## Bi2FeCrO6 in R3
r2SCAN+U results
energy above the ground-state hull: 20 meV/atom
volumetric mass density: 8.42 g cm⁻³
formation energy with SOC: -1.591 eV/atom

## CrMnPtZn in F-43m
r²SCAN results
density of states at the Fermi level with spin-orbit coupling: 0.45 per eV per atom
cohesive energy with SOC: 3.73 eV/atom

## Sr3Pd2 in R-3
r²SCAN results
electric field gradient (EFG) Vzz at palladium nuclei: -6.88 ×10²¹ V/m²
electric field gradient asymmetry η at the palladium nucleus: 0.20
Pd quadrupolar coupling constant CQ (absolute value): 110 MHz
Pd NQR frequency ν_NQR (highest line): 32.7 MHz

## C4H6ClLiN2 in Pca21
r2SCAN+rVV10 results
electric field gradient (EFG) Vzz at lithium nuclei: 0.028 ×10²¹ V/m²
electric field gradient asymmetry η at the lithium nucleus: 0.29
Li quadrupolar coupling constant CQ (absolute value): 0.027 MHz
Li NQR frequency ν_NQR (highest line): 0.014 MHz
electric field gradient (EFG) Vzz at chlorine nuclei: -2.21 ×10²¹ V/m²
electric field gradient asymmetry η at the chlorine nucleus: 0.92

## K2TiBr2Cl4 in I4/mmm
r2SCAN+rVV10 results
energy above the ground-state hull: 5 meV/atom
atomization energy per atom: 3.65 eV/atom
volumetric mass density: 2.93 g cm⁻³

## Hf3NiN in Cmcm
optPBE-vdW results
formation energy per atom: -1.07 eV/atom

## Ba2Zn4AlGaPb2 in Amm2
PBEsol results
remark: doubtful
N(E) within ~0.2 eV of EF: 0.376 states/eV per atom

## ZnVSF5(010) in P-1, top layer 2 F (out of 3 F), then V and, on the other side, top layer F (out of 3 F), then S
r²SCAN results
averaged surface energy E_surf: 0.30 J/m^2
azimuthally averaged mean surface stress (tensile > 0): 0.5 N/m

## Ca2ScAlSe5 in Cmc21
r2SCAN shifted to the HSE06 gap results
calculated absorption edge offset above Eg: 0.48 eV
photon energy at which the direct absorption coefficient reaches 10 μm⁻¹: 3.50 eV
α_direct at λ = 589 nm: 0.00 per μm
ideal solar cell efficiency for a 0.5 μm thick absorber with direct absorption only: 6.1 %

## MgBeSi2P4 in I-4, at 600 K
r²SCAN results
phonon thermal conductivity along the a axis: 15 W/(m K)
phonon thermal conductivity along b: 15 W/(m K)
c-axis phonon thermal conductivity kph: 16 W/(m K)

## scheelite-type zirconium orthogermanate, F substituting for O (F_O)
r2SCAN with HSE06 band edges results
spectral width of the emission at T = 300 K (h⁺ capture, initial q = -1): 0.75 eV

## MoNCl3 in P-1, neutral Mo vacancy (site 2 of 2), 40-atom cell, from the pure elements
r²SCAN results
remark: doubtful: it includes the strain energy of another functional's geometry
formation energy E_f: 7.65 eV

## rhombohedral CuGaO2(01-12) contacted by bcc Ta(110)
r2SCAN+rVV10 with HSE06 band edges results
remark: this method failed a lab check: a barrier's change between two metals on one substrate
n-type barrier height: 0.904 eV
p-type barrier height: 1.54 eV

## InGa3AsSb3 in R3m
PET-OMAD-S (machine-learned potential) results
mean atomic volume: 28.5 Å3/atom

## Ir2InB in Imm2
r²SCAN results
formation energy per atom: -0.21 eV/atom

## Rb2ThMo3O12 in C2/c
r2SCAN + SOC results
VB spin splitting: 0.00 meV
linear-in-k valence-band spin-splitting parameter: 0.00 eV Å
spin-splitting energy ΔE (CB): 0.00 meV
linear spin-splitting coefficient of the conduction band: 0.00 eV Å

## Ir3CuGa4 in I4/mmm
r²SCAN results
unscreened Drude plasma frequency ħω_p: 4.09 eV
minimum unscreened ħω_p over polarizations: 3.18 eV
lowest plasmon energy ħω_pl: 19.55 eV
−Re(ε)/Im(ε) at a wavelength of 633 nm: 0.25
solar-weighted absorptance of an optically thick sample: 43 %
luminous transmittance of a 10 nm thick film: 25 %

## CaLa2TiO6 in R-3
DD-r2SCANH results
calculated band gap: 5.55 eV

## hcp Er(0001)/AlB2-type YbSi2(11-20)
r2SCAN+rVV10 results
ideal work of separation (W_sep): 2.41 J/m^2
shortest nearest-neighbour distance across the interface: 2.78 Å

## VCoNi2 in I-4m2
r2SCAN + SOC results
magnetic polarization J (spin only): 0.19 T

## CsMn2V2O7Cl in Pma2
HSE06 results
largest sphere-integrated Mn moment magnitude: 4.16 μ_B

## Ba3SrAu2O4Cl2 in Cm
r²SCAN results
softest optical mode frequency at q = 0 (negative if unstable): 41.16 cm^-1
average high-frequency dielectric constant: 3.502
orientationally averaged refractive index in the long-wavelength limit: 1.871

## La2NpTaN6 in P21/c
r²SCAN results
energy above the ground-state hull: 58 meV/atom
atomization energy per atom: 6.33 eV/atom
volumetric mass density: 9.32 g cm⁻³
formation energy with SOC: -1.473 eV/atom

## Nb3VSe6 in P6322
r²SCAN results
remark: the magnetic order is undecided
maximum local moment m_max: 1.97 μ_B
μ_0M_s: 0.12 T
abs((N_↑ − N_↓)/(N_↑ + N_↓)) at EF: 66 %
energy change from FM to the most stable non-FM ordering: 1 meV per magnetic atom

## AgTaWO6 in P-31c
r²SCAN results
energy above the ground-state hull: 73 meV/atom
atomization energy per atom: 6.18 eV/atom
volumetric mass density: 7.92 g cm⁻³
formation energy with SOC: -2.193 eV/atom

## LaPt2B in P6222
r²SCAN results
K0: 136 GPa

## Al0.5Ga0.5N/In0.0625Al0.9375N on AlN(10−10)
HSE06 + SOC results
electron barrier from the first layer into the second layer: 0.285 eV
calculated Eg(first layer): 4.470 eV
calculated Eg(second layer): 5.039 eV

## ordered Au2Ga0.5Al0.5 in P21/c
r²SCAN results
unscreened Drude plasma frequency ħω_p: 6.71 eV
minimum unscreened ħω_p over polarizations: 6.22 eV
−Re(ε)/Im(ε) at a wavelength of 633 nm: 0.62
solar-weighted absorptance of an optically thick sample: 28 %
luminous transmittance of a 10 nm thick film: 21 %
width of the hyperbolic region: 0.00 eV

## ZnSc4N3 in P63/mmc
r²SCAN results
mean atomic volume: 13.6 Å3/atom

## Ti4CrTc5 in P4/mmm
r²SCAN results
titanium 3d occupation number per atom: 2.9
mean energy of the filled titanium 3d states measured from the Fermi level: -1.91 eV
chromium 3d occupation number per atom: 5.1
mean energy of the filled chromium 3d states measured from the Fermi level: -2.50 eV
technetium 4d occupation number per atom: 6.2
mean energy of the filled technetium 4d states measured from the Fermi level: -2.28 eV

## TlAuS2 in P4/mbm
r2SCAN+rVV10 results
average Bader charge of Tl: 0.64 e
average Bader charge of Au: 0.37 e
average Bader charge of S: -0.50 e

## CaBiVO5 in P-1
r²SCAN results
bulk-to-shear modulus ratio: 1.86
compressional wave velocity: 4.06 km s⁻¹
vt: 2.27 km s⁻¹
Debye sound velocity vD: 2.53 km s⁻¹
Debye temperature (ΘD): 307 K
κL,min: 0.80 W/(m K)